{"formula": "CuIrS2", "sg": "No. 11", "xc": "r²SCAN", "mean distance from Ir to its 6 nearest neighbours [Å]": 2.375}
{"formula": "Na2SrPuSe4", "sg": "No. 10", "xc": "r²SCAN+rVV10", "hole mass (along b) [m_e]": 1.2, "hole mass (at 8° from c) [m_e]": 3.2, "hole mass (at 8° from the normal to the bc plane) [m_e]": 7.9}
{"formula": "Rb3K2AuBi2", "sg": "No. 166", "xc": "r²SCAN+rVV10 shifted to the HSE06 gap", "calculated onset above band gap [eV]": 0.57, "onset of direct absorption at 10 per μm [eV]": 2.00, "direct absorption at 589 nm [per μm]": 14, "efficiency of an ideal solar cell 0.5 μm thick by direct absorption [%]": 17.8}
{"formula": "ordered Sn0.1Si0.3Ge0.6", "sg": "No. 8", "xc": "HSE12", "hole mass (harmonic mean over directions) [m_e]": 0.145, "energy of mixing from SnGe9 and SnSi9 in the Imm2 structure [meV/atom]": 13.62}
{"formula": "Ba2LuO4", "sg": "No. 139", "xc": "r²SCAN", "wavelength (dip in reflectance) [nm]": 480, "reflectance (dip in reflectance) [%]": 4}
{"formula": "RuSbAs", "sg": "No. 31", "xc": "r²SCAN", "formation energy [eV per atom]": -0.34}
{"formula": "CaYGa", "sg": "No. 62", "xc": "r²SCAN", "permittivity at 633 nm (ε1)": -1.2, "permittivity at 633 nm (ε2)": 20}
{"formula": "Mg2CdZnS4", "sg": "No. 160", "xc": "r²SCAN", "remark": "doubtful: two programs disagree under PBEsol", "hole mass (harmonic mean over directions) [m_e]": 1.186}
{"formula": "bixbyite In2O3", "case": "interstitial Li diffusion, +1 charge state", "xc": "r²SCAN", "remark": "this method missed its lab check", "migration barrier (in all three dimensions) [eV]": 0.44}
{"formula": "TaMo2B2", "sg": "P4/mbm", "case": "+1.6% biaxial strain in the (001) plane", "xc": "r²SCAN", "volume [Å³ per atom]": 12.0}
{"formula": "Zr3Fe8Cu", "sg": "No. 160", "xc": "r²SCAN", "states at the Fermi level per eV per atom of its element (Zr 4d)": 0.66, "states at the Fermi level per eV per atom of its element (Fe 3d)": 0.58, "states at the Fermi level per eV per atom of its element (Cu 3d)": 0.23}
{"formula": "K4ZnW3O12", "sg": "No. 2", "xc": "r²SCAN", "mean Bader basin volume (K) [Å³]": 20.4, "mean Bader basin volume (Zn) [Å³]": 9.9, "mean Bader basin volume (W) [Å³]": 11.7, "mean Bader basin volume (O) [Å³]": 18.7}
{"formula": "CaCu5Al7", "sg": "No. 44", "xc": "r²SCAN", "wavelength (dip in reflectance) [nm]": 720, "reflectance (dip in reflectance) [%]": 61}
{"formula": "Cu2ZnO4", "sg": "No. 156", "xc": "r²SCAN", "net magnetic moment [μB per atom]": 0.19}
{"formula": "Ti6Ge5", "sg": "Ibam", "case": "(110) surface, ending in Ge over Ge and Ge", "xc": "r²SCAN", "work function [eV]": 4.81}
{"formula": "Li in Al at 800 K", "xc": "r²SCAN", "free energy of segregation to grain boundaries [eV]": -0.223, "segregation energy at the deepest site [eV]": -0.215, "volume added per dissolved atom [Å³]": 0.277}
{"formula": "CsPrMo2O8", "sg": "No. 49", "xc": "r²SCAN", "remark": "elastically unstable", "density [g/cm³]": 4.77}
{"formula": "scheelite CaWO4", "xc": "r²SCAN shifted to the HSE06 gap", "onset of direct absorption at 1 per μm [eV]": 5.89, "calculated onset above band gap [eV]": 0.19, "onset of direct absorption at 10 per μm [eV]": 6.17, "direct absorption at 589 nm [per μm]": 0.00, "efficiency of an ideal solar cell 0.5 μm thick by direct absorption [%]": 0.0}
{"formula": "Pd8Zn2Al", "sg": "No. 12", "xc": "r²SCAN", "bulk modulus [GPa]": 171}
{"formula": "CaPd2Si2 (103) surface", "sg": "No. 139", "case": "terminated by Pd over Si", "xc": "r²SCAN", "outer atoms move out from slab middle (Pd) [Å]": -0.28}
{"formula": "lautite (CuAsS)", "case": "dilute N substituting for S (N_S)", "xc": "r²SCAN", "heat of solution at saturation [eV]": 1.24, "change of volume [Å³ per solute atom]": -16.1}
{"formula": "Sc3Zr2", "sg": "C2/m", "xc": "r²SCAN", "mean Bader charge (Sc) [e]": 0.52, "mean Bader charge (Zr) [e]": -0.79}
{"formula": "Cs10AlO5", "sg": "Pnnm", "xc": "r²SCAN+rVV10", "energy above hull [meV/atom]": 0.0, "cohesive energy [eV/atom]": 3.04, "density [g/cm³]": 2.99}
{"formula": "cubic La2O3", "xc": "an optimally tuned hybrid (PBE-based)", "tuned share of exact exchange at short range [%]": 23.4, "spread of the Wannier function that it's tuned on [Å²]": 1.48}
{"formula": "ordered InAs0.5P0.5", "sg": "No. 115", "case": "Cr substituting for In (Cr_In)", "xc": "r²SCAN+rVV10 with HSE06 band edges", "unpaired electrons (charge +1)": 2, "unpaired electrons (charge 0)": 3}
{"formula": "CrHf3S6", "sg": "R-3", "xc": "r²SCAN", "electrons per atom (filled shells, Cr 3d)": 4.8, "band centre from the Fermi level (filled shells, Cr 3d) [eV]": -2.15, "electrons per atom (filled shells, Hf 5d)": 2.8, "electrons per atom (filled shells, S 3p)": 4.6, "band centre from the Fermi level (filled shells, S 3p) [eV]": -4.50}
{"formula": "La6Pt2Se3S", "sg": "No. 12", "xc": "r²SCAN+rVV10", "permittivity at 633 nm (ε1)": 0.93, "permittivity at 633 nm (ε2)": 3.6}
{"formula": "MgRhIn4", "sg": "No. 140", "xc": "r²SCAN", "bulk modulus [GPa]": 71}
{"formula": "CrAs2", "sg": "No. 187", "xc": "PBEsol", "volume [Å³ per atom]": 16.7}
{"formula": "CdIn4Sb4Se", "sg": "No. 8", "case": "neutral interstitial Ar (Ar_i), 30-atom supercell, referenced to the pure elements", "xc": "BEEF-vdW", "remark": "doubtful: it includes the strain energy of another functional's geometry", "formation energy [eV]": 2.22}
{"formula": "K6NaGeVO8", "sg": "P21", "case": "temperature: 300", "xc": "Boltzmann equation in PET-MAD, on a structure that the potential relaxed and DFT didn't", "mean lattice thermal conductivity at 300 K by the Boltzmann equation in a learned potential [W/(m K)]": 0.68, "lattice thermal conductivity in its best direction at 300 K by the Boltzmann equation in a learned potential [W/(m K)]": 0.79, "lattice thermal conductivity in its worst direction at 300 K by the Boltzmann equation in a learned potential [W/(m K)]": 0.59, "ratio of the best direction's lattice thermal conductivity to the worst's at 300 K by the Boltzmann equation in a learned potential": 1.34, "mean lattice thermal conductivity with one isotope of each element at 300 K by the Boltzmann equation in a learned potential [W/(m K)]": 0.69, "mean width of the phonons, as a share of their frequency, at 300 K by the Boltzmann equation in a learned potential [%]": 7.44}
{"formula": "NiCo3S4", "sg": "No. 160", "xc": "r²SCAN+rVV10", "largest atomic moment [μB]": 1.92, "magnetisation [T]": 0.00, "size of the spin polarisation at Fermi level [%]": 0.00, "lead of parallel spins over the best other order [meV per magnetic atom]": -110}